First-principles data

1. Ge₅S₇ (space group C2/m, #12): MACE-MPA-0 (machine-learned potential) cell volume (24 atoms) 530.9 Å³
2. GaAlAs₂ (space group R3m, #160): optB88-vdW conventional cell volume (hexagonal axes) 565.0 Å³, number of formula units Z 6
3. wurtzite HgS: Stillinger-Weber (force field) volume of the conventional unit cell 100.5 Å³, number of formula units Z 2, volume per atom 25.13 Å³
4. Ti₃Nb₂Sb (space group C222, #21): DFT-r2SCAN cell volume (Z = 8) 859.2 Å³
5. YRu₂SiP (space group I4mm, #107): MACE-MPA-0 (machine-learned potential) volume of the conventional unit cell (Z = 2) 163.7 Å³
6. MgInAlTe₄ (space group I4̄, #82): DFT-r2SCAN cell volume V (14 atoms) 487.6 Å³
7. Sc2HfPt9 (space group P4/mmm): DFT-r2SCAN cell volume V 190.2 Å³, number of atoms in the cell 12
8. Sr₂Cu₂Zn₁₅ (space group R3̄m, #166): DFT-r2SCAN cell volume V (hexagonal axes) 924.5 Å³, number of formula units Z 3, volume per atom 16.22 Å³
9. Pt₇Te (space group Fm3̄m, #225): optB88-vdW cell volume V 532.2 Å³, number of formula units Z 4
10. CaY5As6 (space group C2/m): r2SCAN+rVV10 unit-cell volume 593.3 Å³, number of atoms in the cell 24
11. MoSTe (space group R3m): r2SCAN+D3(BJ) volume of the conventional unit cell (hexagonal axes, 9 atoms) 189.5 Å³
12. CsCl-type LiMg: PET-OMat-S (machine-learned potential) volume of the unit cell (Z = 1) 40.10 Å³
13. BaPdTeO₆ (space group P312, #149): DFT-r2SCAN unit cell volume (Z = 1) 137.9 Å³, volume per atom 15.32 Å³
14. IrB2 (space group P63/mmc): DFT (LDA) unit cell volume (Z = 2) 55.97 Å³
15. K₆Ge₂O₇ (space group P2₁/c, #14): DFT-r2SCAN unit cell volume (30 atoms) 545.7 Å³
16. Pt3Cu2 (space group R-3m): EAM (force field) unit cell volume (hexagonal axes) 200.2 Å³, number of atoms in the cell 15